Simulation summary

Q: What does HSE06 + SOC give for Ba2ZrTaS6 in P21/c?
A: The σ3/τ (undoped, 300 K) is 210 ×10¹⁸ per Ω m s, the σ3/τ (undoped, 600 K) is 210 ×10¹⁸ per Ω m s and the σ3/τ (undoped, 900 K) is 210 ×10¹⁸ per Ω m s.

Task: estimate the r2SCAN + SOC result for cubic AuIn5S8 in F-43m (remark: The undoped crystal's own electrons and holes change the coefficient by 10 μV/K or more up to 10²⁰ per cm³ at 300 K, up to 10²⁰ at 600 K and up to 10²¹ at 900 K, and the second set's often at heavier doping and lower temperature too. Those values, of which some even have their sign reversed, hang on the gap, and on giving electrons and holes the same relaxation time. r2SCAN usually makes a gap too narrow. HSE06 gives these bands a gap of 0.56 eV).
Answer: intrinsic conductivity per unit relaxation time (σ/τ) at T = 300 K 0.61 ×10¹⁸ per Ω m s, intrinsic conductivity per unit relaxation time (σ/τ) at T = 600 K 2.6 ×10¹⁸ per Ω m s and intrinsic conductivity per unit relaxation time (σ/τ) at T = 900 K 5.2 ×10¹⁸ per Ω m s